Compound & Space group & Functional & Result \\
\hline
InGaPAs & R3m & PBEsol & cell volume (hexagonal axes) 577.4 Å³; number of formula units Z 6 \\
HfWO4 & Cmmm & PBE & unit cell volume (Z = 2) 146.1 Å³; volume per atom 12.18 Å³ \\
C14H12BrNO2 & Pc & r²SCAN+rVV10 & cell volume V (60 atoms) 592.2 Å³; volume per atom 9.870 Å³ \\
CuMg5O6 & P4/mmm & r²SCAN+U & volume of the unit cell (Z = 1) 112.0 Å³; volume per atom 9.330 Å³ \\
Cr8CN3 & C222 & MACE-MPA-0 (machine-learned potential) & volume of the unit cell 229.9 Å³; number of formula units Z 2; volume per atom 9.579 Å³ \\
BiTaO4 & Cm & r2SCAN & unit cell volume (12 atoms) 183.3 Å³; volume per atom 15.28 Å³ \\
α-Sc & - & PET-OMat-S (machine-learned potential) & cell volume (2 atoms) 49.34 Å³ \\
AlGa2P2As & I-4m2 & PBEsol & volume of the conventional unit cell 252.7 Å³; number of atoms in the cell 12 \\
γ-(NH4)2SiF6 & - & r²SCAN+rVV10 & conventional cell volume 259.4 Å³; number of atoms in the cell 34 \\
NaLaIn2Cl6 & R3 & r²SCAN+SOC & unit cell volume (hexagonal axes, Z = 3) 952.7 Å³; volume per atom 31.76 Å³ \\
YbCl2 & Pbca & AM05 & unit-cell volume (24 atoms) 596.2 Å³; volume per atom 24.84 Å³ \\
NaYS4 & P4/nbm & r²SCAN+rVV10 & unit cell volume 243.5 Å³; number of formula units Z 2 \\
K3VSe4 & I-43m & LDA & conventional cell volume 450.5 Å³; number of atoms in the cell 16 \\
Sr3LaTa3O12 & R3m & AM05 & volume of the unit cell (hexagonal axes, Z = 3) 740.4 Å³; volume per atom 12.99 Å³ \\
B20 CoSi & P213 & PBE & cell volume 87.59 Å³; number of formula units Z 4; volume per atom 10.95 Å³ \\
CdCo2F6 & P-31m & r2SCAN & volume of the unit cell (9 atoms) 114.4 Å³ \\